Calculated properties

1. Ti2OsIrCu (I4mm, no. 107): PBE total spin moment 0.00 μB per formula unit
2. CdZn3Sb8O16 (P2, no. 3): r²SCAN+rVV10 total spin moment 0.00 μB per formula unit
3. Cu3GeO4 (I-42m, no. 121): TM total spin moment 1.02 μB per formula unit
4. Ta2Ga3As (Amm2, no. 38): r²SCAN total spin moment 0.00 μB per formula unit
5. GaAlP2 (P-4m2, no. 115): r²SCAN total spin moment 0.00 μB per formula unit
6. LiLa2FeO6 (R-3): r²SCAN (remark: not the ground state) total spin moment 3.0 μB per formula unit
7. Sc12AlSe16 (P-4m2, no. 115): r²SCAN total spin moment 0.00 μB per formula unit
8. Ti4Co2Al5Ga (I4/mmm, no. 139): r²SCAN (remark: another spin order may be lower) total spin moment 1.66 μB per formula unit